Computed values

| Compound | Symmetry | System | Theory | Remark | Result | experiment |
|---|---|---|---|---|---|---|
| Sc2S2Se | No. 71 | +2% [001] uniaxial strain | PBEsol on HSE06 bands with spin–orbit coupling | - | electron mobility at 300 K (mean over directions) 75.31 cm²/(V s); electron mobility at 300 K (along the stress) 57.54 cm²/(V s); electron mobility at 300 K (across the stress, on average) 84.20 cm²/(V s); hole mobility at 300 K (mean over directions) 126.6 cm²/(V s); hole mobility at 300 K (along the stress) 88.72 cm²/(V s); hole mobility at 300 K (across the stress, on average) 145.5 cm²/(V s) | - |
| GeSiO4 | Cmmm | -3% biaxial strain in the (001) plane | PBEsol on HSE06 bands with spin–orbit coupling | - | electron mobility at 300 K (mean over directions) 370.3 cm²/(V s); electron mobility at 300 K (in the strained plane, on average) 321.9 cm²/(V s); electron mobility at 300 K (normal to the strained plane) 467.1 cm²/(V s) | - |
| B4P2AsSb | No. 38 | at 2.5 gigapascals | PBEsol on HSE06 bands with spin–orbit coupling | doubtful | electron mobility at 300 K (mean over directions) 775.1 cm²/(V s); hole mobility at 300 K (mean over directions) 2474 cm²/(V s) | - |
| lead oxide PbO | No. 44 | -0.8% biaxial strain parallel to (001) | PBEsol on HSE06 bands with spin–orbit coupling | - | electron mobility at 300 K (mean over directions) 76.18 cm²/(V s); electron mobility at 300 K (in the strained plane, on average) 84.23 cm²/(V s); electron mobility at 300 K (normal to the strained plane) 60.07 cm²/(V s) | unstrained PbO (tetragonal, P4/nmm): electron mobility = 100 cm²/(V s) (Hall mobility) |
| AlBN2 | No. 8 | - | PBEsol on HSE06 bands with spin–orbit coupling | - | electron mobility at 300 K (mean over directions) 40.36 cm²/(V s); electron mobility at 300 K (in the strained plane, on average) 28.63 cm²/(V s); electron mobility at 300 K (normal to the strained plane) 63.80 cm²/(V s) | - |
| scandium gold oxide ScAuO2 | No. 166 | +1% biaxial strain parallel to (0001) | PBEsol on HSE06 bands with spin–orbit coupling | - | electron mobility at 300 K (mean over directions) 128.8 cm²/(V s); electron mobility at 300 K (in the strained plane, on average) 158.6 cm²/(V s); electron mobility at 300 K (normal to the strained plane) 69.17 cm²/(V s); hole mobility at 300 K (mean over directions) 71.26 cm²/(V s); hole mobility at 300 K (in the strained plane, on average) 91.62 cm²/(V s); hole mobility at 300 K (normal to the strained plane) 30.55 cm²/(V s) | - |
| Al2BAs3 | No. 119 | at 8 gigapascals | PBEsol on HSE06 bands with spin–orbit coupling | - | electron mobility at 300 K (mean over directions) 515.4 cm²/(V s); electron mobility at 300 K (in the basal plane) 601.3 cm²/(V s); electron mobility at 300 K (along c) 343.5 cm²/(V s); hole mobility at 300 K (mean over directions) 803.2 cm²/(V s); hole mobility at 300 K (in the basal plane) 846.2 cm²/(V s); hole mobility at 300 K (along c) 717.1 cm²/(V s) | - |